Within r²SCAN, Ag2 Ca1 In1 S4 (space group I-42m) is found to have an energy above the convex hull of 72 meV/atom, a cohesion energy of 3.61 eV per atom, an electronic density of states at the Fermi level N(EF) of 0.16 per eV per atom, a Sommerfeld constant without mass enhancement of 2.96 mJ/(mol K²) and a calculated density of 4.69 g/cm3.

Within GGA-PBEsol, Ca2 Sr1 Te3 (space group P-3m1) is found to have a heat capacity at constant pressure (300 K) of 148.32 J/(mol K), a 298.15 K entropy of 254.40 J/(mol K), a zero-frequency electronic refractive index (directional average) of 2.583 and an extraordinary minus ordinary refractive index of 0.004.

Within r²SCAN, Au1 In4 Sc5 (space group P4/mmm) is found to have an energy above the convex hull of 23 meV/atom, a cohesion energy of 3.92 eV per atom, an electronic density of states at the Fermi level N(EF) of 0.65 per eV per atom, a Sommerfeld constant without mass enhancement of 15.3 mJ/(mol K²), a calculated density of 6.70 g/cm3 and a SOC-corrected formation energy of -0.610 eV per atom.

Within r²SCAN, Ba4 Rh1 Sb1 (space group C2/c) is found to have an energy above the convex hull of 99 meV/atom, a cohesion energy of 3.29 eV per atom, an electronic density of states at the Fermi level N(EF) of 0.63 per eV per atom, a Sommerfeld constant without mass enhancement of 8.94 mJ/(mol K²), a calculated density of 5.12 g/cm3 and a SOC-corrected formation energy of -0.605 eV per atom.

Within r²SCAN, Ca1 Mg2 Pd1 (space group Cmcm) is found to have an energy above the convex hull of 0.0 meV/atom, a cohesion energy of 2.88 eV per atom, an electronic density of states at the Fermi level N(EF) of 0.54 per eV per atom, a Sommerfeld constant without mass enhancement of 5.12 mJ/(mol K²) and a calculated density of 3.51 g/cm3.

SrIr2GeSi (space group P4/nmm) was studied in r²SCAN, where its energy above the convex hull equals 64 meV/atom, its cohesion energy equals 5.70 eV per atom, its electronic density of states at the Fermi level N(EF) equals 0.45 per eV per atom, its Sommerfeld constant without mass enhancement equals 5.30 mJ/(mol K²), its calculated density equals 10.52 g/cm3 and its SOC-corrected formation energy equals -0.768 eV per atom.

Within r2SCAN+rVV10, Ba1 Cu2 Sb4 (space group Fddd) is found to have an energy above the convex hull of 98 meV/atom, a cohesion energy of 3.40 eV per atom, an electronic density of states at the Fermi level N(EF) of 0.29 per eV per atom, a Sommerfeld constant without mass enhancement of 4.76 mJ/(mol K²), a calculated density of 6.25 g/cm3 and a SOC-corrected formation energy of -0.299 eV per atom.

Within r²SCAN, Ag1 Cd1 Cu1 Se4 Si1 (space group I-4) is found to have a Cv (T = 50 K) of 79.2 J/(mol K), a Cv (T = 100 K) of 135.2 J/(mol K), a Cv (T = 200 K) of 175.2 J/(mol K), a Cv (T = 298 K) of 187.2 J/(mol K), a Cv (T = 600 K) of 196.0 J/(mol K) and a Cv (T = 1000 K) of 198.4 J/(mol K).

Within r²SCAN, Al3 Co1 Ir2 (space group P4/mmm) is found to have an energy above the convex hull of 8 meV/atom, a cohesion energy of 5.84 eV per atom, an electronic density of states at the Fermi level N(EF) of 0.16 per eV per atom, a Sommerfeld constant without mass enhancement of 2.28 mJ/(mol K²), a calculated density of 11.36 g/cm3 and a SOC-corrected formation energy of -0.867 eV per atom.

As1 Si1 Ta1 (space group P4/nmm) was studied in r2SCAN, harmonic, at constant volume, where its harmonic heat capacity CV at 298 K (r2SCAN) equals 66.6 J/(mol K).

Ce4CBr2Cl3 (space group C2/m) was studied in r2SCAN+U, where its energy above the convex hull equals 0.0 meV/atom, its electronic density of states at the Fermi level N(EF) equals 0.26 per eV per atom, its Sommerfeld constant without mass enhancement equals 6.2 mJ/(mol K²) and its calculated density equals 4.94 g/cm3.

As4 Hf3 Ni7 (space group C2/m) was studied in r²SCAN, where its energy above the convex hull equals 0.0 meV/atom, its cohesion energy equals 5.18 eV per atom, its electronic density of states at the Fermi level N(EF) equals 0.44 per eV per atom, its Sommerfeld constant without mass enhancement equals 14.4 mJ/(mol K²), its calculated density equals 10.79 g/cm3 and its SOC-corrected formation energy equals -0.667 eV per atom.

Ca1 Ga1 Ti1 (space group P4/nmm) was studied in PBEsol+DMFT, where its electronic specific-heat coefficient γ equals 7.452 mJ/(mol K²).

Within PBEsol+DMFT, Fe6 Ga1 Ge1 (space group P-6m2) (-1% (0001) biaxial strain) is found to have an electronic specific-heat coefficient γ of 214.96 mJ/(mol K²).

Within r²SCAN, Ge1 O1 Pt1 Sc4 (space group Cmcm) is found to have an energy above the convex hull of 84 meV/atom, a cohesion energy of 5.70 eV per atom, an electronic density of states at the Fermi level N(EF) of 0.32 per eV per atom, a Sommerfeld constant without mass enhancement of 5.39 mJ/(mol K²), a calculated density of 6.15 g/cm3 and a SOC-corrected formation energy of -1.624 eV per atom.

ScCr2VO6 (space group R3) was studied in r2SCAN+U, where its lattice vibrational entropy at 50 K equals 3 J/(mol K), its lattice vibrational entropy at 100 K equals 21 J/(mol K), its lattice vibrational entropy at 200 K equals 84 J/(mol K), its lattice vibrational entropy at 298 K equals 148 J/(mol K), its lattice vibrational entropy at 600 K equals 295 J/(mol K) and its lattice vibrational entropy at 1000 K equals 416 J/(mol K).

Within r²SCAN, Rh3 Ru1 (space group Pmmm) is found to have a lowest zone-center optical phonon frequency (negative if imaginary) of 148.2 1/cm, a directionally averaged linear coefficient of thermal expansion (CTE) at room temperature of 7.913 ppm/K, a Grüneisen γ(300 K) of 2.397, a heat capacity at constant pressure (300 K) of 98.72 J/(mol K) and a 298.15 K entropy of 124.80 J/(mol K).

Pd1 Sr1 Zn6 (space group P4/mmm) was studied in r²SCAN, where its energy above the convex hull equals 117 meV/atom, its cohesion energy equals 2.08 eV per atom, its electronic density of states at the Fermi level N(EF) equals 0.46 per eV per atom, its Sommerfeld constant without mass enhancement equals 8.56 mJ/(mol K²) and its calculated density equals 6.46 g/cm3.

Within r²SCAN, La5 Rh2 Sb1 (space group I4/mcm) is found to have an energy above the convex hull of 34 meV/atom, a cohesion energy of 4.96 eV per atom, an electronic density of states at the Fermi level N(EF) of 0.72 per eV per atom, a Sommerfeld constant without mass enhancement of 13.60 mJ/(mol K²), a calculated density of 7.32 g/cm3 and a SOC-corrected formation energy of -0.825 eV per atom.

Ba3Hf2O5S2 (space group I4/mmm) was studied in r²SCAN, where its Cv (T = 50 K) equals 68 J/(mol K), its Cv (T = 100 K) equals 150 J/(mol K), its Cv (T = 200 K) equals 230 J/(mol K), its Cv (T = 298 K) equals 262 J/(mol K), its Cv (T = 600 K) equals 288 J/(mol K) and its Cv (T = 1000 K) equals 295 J/(mol K).

RuSi (space group Pnma) was studied in r²SCAN, where its lowest zone-center optical phonon frequency (negative if imaginary) equals 131.5 1/cm, its directionally averaged linear coefficient of thermal expansion (CTE) at room temperature equals 6.551 ppm/K, its Grüneisen γ(300 K) equals 1.674, its heat capacity at constant pressure (300 K) equals 44.64 J/(mol K) and its 298.15 K entropy equals 46.14 J/(mol K).

Within PBEsol+DMFT, Al1 Cu2 Ti1 (space group P6₃/mmc) is found to have an electronic specific-heat coefficient γ of 4.580 mJ/(mol K²).

N2 Sr6 Te3 (space group R-3c) was studied in r2SCAN+rVV10, where its Cv (T = 50 K) equals 114 J/(mol K), its Cv (T = 100 K) equals 192 J/(mol K), its Cv (T = 200 K) equals 243 J/(mol K), its Cv (T = 298 K) equals 258 J/(mol K), its Cv (T = 600 K) equals 271 J/(mol K) and its Cv (T = 1000 K) equals 273 J/(mol K).

FeGaSbO6 (space group C2/c) was studied in r2SCAN+U, where its Cv (T = 50 K) equals 19.8 J/(mol K), its Cv (T = 100 K) equals 61.2 J/(mol K), its Cv (T = 200 K) equals 130.5 J/(mol K), its Cv (T = 298 K) equals 168.3 J/(mol K), its Cv (T = 600 K) equals 207.0 J/(mol K) and its Cv (T = 1000 K) equals 217.8 J/(mol K).